{"formula": "palladium diselenide (PdSe2)", "sg": "Pbcn", "xc": "DFT (r2SCAN)", "colour parameter L*": 76, "CIELAB red-green coordinate a*": 0.00, "yellowness (b*)": 10, "CIE 1976 a,b chroma": 10}
{"formula": "NiMgBN", "sg": "P4/nmm", "xc": "DFT (r2SCAN)", "average Bader volume of Mg [Å^3]": 5.1, "average Bader volume of Ni [Å^3]": 11.8, "average Bader volume of B [Å^3]": 5.9, "average Bader volume of N [Å^3]": 16.9}
{"formula": "Ni2CoTeO6", "sg": "R3", "case": "at 300 K", "xc": "r²SCAN+U", "κ_L [W/m-K]": 11, "isotopically pure lattice thermal conductivity [W/m-K]": 11, "lattice thermal conductivity at a grain size of 100 nm [W/m-K]": 6.1, "phonon thermal diffusivity [mm²/s]": 3.7, "volumetric heat capacity at constant volume [MJ/(m³ K)]": 2.97, "heat-capacity-weighted anharmonic linewidth (% of frequency)": 1.4}
{"formula": "lead(II) iodate (Pb(IO3)2)", "sg": "Pbcn", "xc": "r²SCAN+rVV10", "u_rms(Pb) along a at 298 K [angstrom]": 0.120, "rms vibrational amplitude of Pb in the b direction at 298 K [angstrom]": 0.104, "Pb c-axis RMS displacement at 298 K [angstrom]": 0.116, "u_rms(I) along a at 298 K [angstrom]": 0.085, "rms vibrational amplitude of I in the b direction at 298 K [angstrom]": 0.086, "I c-axis RMS displacement at 298 K [angstrom]": 0.089}
{"formula": "PtIr", "sg": "P4/nmm", "xc": "DFT (r2SCAN)", "iridium 5d occupation number per atom": 7.8, "centre of gravity of the occupied Ir 5d states with respect to the Fermi energy [eV]": -4.00, "platinum 5d occupation number per atom": 8.9, "centre of gravity of the occupied Pt 5d states with respect to the Fermi energy [eV]": -3.73}
{"formula": "Sr6Si2O", "sg": "P21/c", "xc": "DFT (r2SCAN)", "energy above the convex hull [meV atom⁻¹]": 72, "cohesive energy (E_coh) [eV per atom]": 3.46, "calculated density [g/cm^3]": 3.50}
{"formula": "GaAlSb2", "sg": "I-42d", "xc": "r²SCAN+rVV10", "mean linear thermal expansivity at 100 K [ppm/°C]": 2.2, "mean linear thermal expansivity at 200 K [ppm/°C]": 4.7, "mean linear thermal expansivity at 300 K [ppm/°C]": 5.5, "mean linear thermal expansivity at 400 K [ppm/°C]": 5.8, "mean linear thermal expansivity at 500 K [ppm/°C]": 5.9, "mean linear thermal expansivity at 700 K [ppm/°C]": 6.1}
{"formula": "stannite Cu2ZnSiTe4", "sg": "I-42m", "case": "temperature: 900, bands: hse06, carriers: electrons, doping: 19", "xc": "AMSET without the carriers' screening of phonons (r²SCAN's bands fitted to HSE06's, with spin-orbit coupling)", "electron POP scattering rate at 900 K (undoped crystal) [per ps]": 41.3, "thermoelectric power from AMSET for 10¹⁹ electrons/cm³ at 900 K [μV/K]": -330}